{"compound": "TaMn₃Rh₄", "space_group": "P4/mmm", "method": "r²SCAN+SOC", "spin magnetization [T]": 1.42}
{"compound": "CoNi₁₄Cu", "space_group": "Amm2", "method": "r²SCAN+SOC", "spin magnetization [T]": 0.84}
{"compound": "Ni₂Pt₂Cu", "space_group": "Immm", "method": "r²SCAN+SOC", "spin magnetization [T]": 0.40}
{"compound": "La2TiCo16", "space_group": "R3m", "method": "r²SCAN+SOC", "spin magnetization [T]": 1.15}
{"compound": "WNi₆Rh", "space_group": "I4/mmm", "method": "r²SCAN+SOC", "spin magnetization [T]": 0.30}
{"compound": "CoNi", "space_group": "P4/nmm", "method": "r²SCAN+SOC", "spin magnetization [T]": 1.42, "observed": "Co0.5Ni0.5 (alloy, fcc, Fm-3m): saturation moment per atom = 1.173 μB (298 K)"}
{"compound": "Fe₈Ge", "space_group": "I4/mmm", "method": "r²SCAN+SOC", "spin magnetization [T]": 2.27}
{"compound": "HfTi₂Te₄", "space_group": "C2/m", "method": "r²SCAN+SOC", "spin magnetization [T]": 0.11}
{"compound": "Sc4FePd3", "space_group": "P4/mmm", "method": "r²SCAN+SOC", "spin magnetization [T]": 0.10}
{"compound": "HfCo₆P₄", "space_group": "P6̄m2", "method": "r²SCAN+SOC", "spin magnetization [T]": 0.36}
{"compound": "HfZrMnRu", "space_group": "P4mm", "method": "r²SCAN+SOC", "spin magnetization [T]": 0.32}
{"compound": "Fe3Ni2Rh", "space_group": "Cmmm", "method": "r²SCAN+SOC", "spin magnetization [T]": 1.80}